Simulation summary

Formula, Symmetry, Theory, Result
BaIrInGe, P4/nmm, r²SCAN, Ba 5d PDOS at EF (states/eV/Ba atom) 0.28; Ir 5d PDOS at EF (states/eV/Ir atom) 0.12; In 5s PDOS at EF (states/eV/In atom) 0.055; In 5p PDOS at EF (states/eV/In atom) 0.42; Ge 4s PDOS at EF (states/eV/Ge atom) 0.005; Ge 4p PDOS at EF (states/eV/Ge atom) 0.092
LaScZn₁₀, #47, r²SCAN, La 5d PDOS at EF (states/eV/La atom) 0.84; La 4f PDOS at EF (states/eV/La atom) 0.082; Sc 3d PDOS at EF (states/eV/Sc atom) 1.03; Zn 3d PDOS at EF (states/eV/Zn atom) 0.007
AgFePt₄, #123, r²SCAN, Fe 3d PDOS at EF (states/eV/Fe atom) 0.75; Pt 5d PDOS at EF (states/eV/Pt atom) 0.51; Ag 4d PDOS at EF (states/eV/Ag atom) 0.099
Pd₂₀Si₆U₃, #225, r²SCAN, U 6d PDOS at EF (states/eV/U atom) 0.36; U 5f PDOS at EF (states/eV/U atom) 1.39; Pd 4d PDOS at EF (states/eV/Pd atom) 0.13; Si 3p PDOS at EF (states/eV/Si atom) 0.23
HfMoPtZr, #216, r²SCAN, Hf 5d PDOS at EF (states/eV/Hf atom) 0.29; Zr 4d PDOS at EF (states/eV/Zr atom) 0.32; Mo 4d PDOS at EF (states/eV/Mo atom) 0.27; Pt 5d PDOS at EF (states/eV/Pt atom) 0.33
Y4AsSe3, I4/mmm, r²SCAN, Y 4d PDOS at EF (states/eV/Y atom) 0.68; As 4s PDOS at EF (states/eV/As atom) 0.004; As 4p PDOS at EF (states/eV/As atom) 0.080; Se 4p PDOS at EF (states/eV/Se atom) 0.064
CuMnSe₅Sn₂, #36, r²SCAN, Cu 3d PDOS at EF (states/eV/Cu atom) 0.56; Mn 3d PDOS at EF (states/eV/Mn atom) 0.33; Sn 5s PDOS at EF (states/eV/Sn atom) 0.13; Sn 5p PDOS at EF (states/eV/Sn atom) 0.13; Se 4p PDOS at EF (states/eV/Se atom) 0.47
Ag4BiP10, R3m, r²SCAN, Ag 4d PDOS at EF (states/eV/Ag atom) 0.024; Bi 6s PDOS at EF (states/eV/Bi atom) 0.083; Bi 6p PDOS at EF (states/eV/Bi atom) 0.72; P 3p PDOS at EF (states/eV/P atom) 0.095
Mo₅VW₂, #139, r²SCAN, V 3d PDOS at EF (states/eV/V atom) 0.52; W 5d PDOS at EF (states/eV/W atom) 0.28; Mo 4d PDOS at EF (states/eV/Mo atom) 0.42
Mo₂NbTi₈, #12, r²SCAN, Ti 3d PDOS at EF (states/eV/Ti atom) 1.27; Nb 4d PDOS at EF (states/eV/Nb atom) 1.19; Mo 4d PDOS at EF (states/eV/Mo atom) 0.64
BiEuNO₅, #8, r²SCAN, Eu 5d PDOS at EF (states/eV/Eu atom) 0.063; Eu 4f PDOS at EF (states/eV/Eu atom) 2.68; Bi 6s PDOS at EF (states/eV/Bi atom) 0.003; Bi 6p PDOS at EF (states/eV/Bi atom) 0.058; N 2p PDOS at EF (states/eV/N atom) 0.50; O 2p PDOS at EF (states/eV/O atom) 0.15
Hf2SnSb3, P-4m2, r²SCAN, Hf 5d PDOS at EF (states/eV/Hf atom) 0.40; Sn 5s PDOS at EF (states/eV/Sn atom) 0.044; Sn 5p PDOS at EF (states/eV/Sn atom) 0.19; Sb 5s PDOS at EF (states/eV/Sb atom) 0.020; Sb 5p PDOS at EF (states/eV/Sb atom) 0.23
lanthanum diantimonide, #14, r2SCAN+rVV10, La 5d PDOS at EF (states/eV/La atom) 0.036; La 4f PDOS at EF (states/eV/La atom) 0.005; Sb 5s PDOS at EF (states/eV/Sb atom) 0.002; Sb 5p PDOS at EF (states/eV/Sb atom) 0.018
Ge₂In₃PtPu₃, #189, r²SCAN, Pu 6d PDOS at EF (states/eV/Pu atom) 0.23; Pu 5f PDOS at EF (states/eV/Pu atom) 1.89; Pt 5d PDOS at EF (states/eV/Pt atom) 0.083; In 5s PDOS at EF (states/eV/In atom) 0.019; In 5p PDOS at EF (states/eV/In atom) 0.095; Ge 4s PDOS at EF (states/eV/Ge atom) 0.014
Bi₄Ti, #124, r2SCAN+rVV10, Ti 3d PDOS at EF (states/eV/Ti atom) 1.05; Bi 6s PDOS at EF (states/eV/Bi atom) 0.036; Bi 6p PDOS at EF (states/eV/Bi atom) 0.52
CHf₄N, #109, r²SCAN, Hf 5d PDOS at EF (states/eV/Hf atom) 0.56; C 2p PDOS at EF (states/eV/C atom) 0.099; N 2p PDOS at EF (states/eV/N atom) 0.063
Mg₂Pd₅Pt₄, #2, r²SCAN, Pd 4d PDOS at EF (states/eV/Pd atom) 1.00; Pt 5d PDOS at EF (states/eV/Pt atom) 1.20
AlCo₂Fe₂GaNi₂, #115, r²SCAN, Fe 3d PDOS at EF (states/eV/Fe atom) 0.59; Co 3d PDOS at EF (states/eV/Co atom) 0.16; Ni 3d PDOS at EF (states/eV/Ni atom) 0.62; Ga 4s PDOS at EF (states/eV/Ga atom) 0.041; Ga 4p PDOS at EF (states/eV/Ga atom) 0.24; Al 3p PDOS at EF (states/eV/Al atom) 0.25
GaLa₃N, #221, r2SCAN+rVV10, La 5d PDOS at EF (states/eV/La atom) 0.57; La 4f PDOS at EF (states/eV/La atom) 0.058; Ga 4s PDOS at EF (states/eV/Ga atom) 0.003; Ga 4p PDOS at EF (states/eV/Ga atom) 0.23; N 2p PDOS at EF (states/eV/N atom) 0.035
Ca3PtAl3Sn2, P-62m, r²SCAN, Ca 3d PDOS at EF (states/eV/Ca atom) 0.23; Pt 5d PDOS at EF (states/eV/Pt atom) 0.080; Al 3p PDOS at EF (states/eV/Al atom) 0.27; Sn 5s PDOS at EF (states/eV/Sn atom) 0.010; Sn 5p PDOS at EF (states/eV/Sn atom) 0.38
C₂MnY₂, #62, r²SCAN, Y 4d PDOS at EF (states/eV/Y atom) 0.29; Mn 3d PDOS at EF (states/eV/Mn atom) 0.37; C 2p PDOS at EF (states/eV/C atom) 0.094
Nb4CoSi, P4/mcc, r²SCAN, Nb 4d PDOS at EF (states/eV/Nb atom) 0.95; Co 3d PDOS at EF (states/eV/Co atom) 0.69; Si 3p PDOS at EF (states/eV/Si atom) 0.13
LaIrZnAl, R3m, r²SCAN, La 5d PDOS at EF (states/eV/La atom) 0.67; La 4f PDOS at EF (states/eV/La atom) 0.072; Ir 5d PDOS at EF (states/eV/Ir atom) 0.35; Zn 3d PDOS at EF (states/eV/Zn atom) 0.011; Al 3p PDOS at EF (states/eV/Al atom) 0.44
Sc3Fe2Sn4, C2/m, r²SCAN, Sc 3d PDOS at EF (states/eV/Sc atom) 0.59; Fe 3d PDOS at EF (states/eV/Fe atom) 0.59; Sn 5s PDOS at EF (states/eV/Sn atom) 0.012; Sn 5p PDOS at EF (states/eV/Sn atom) 0.20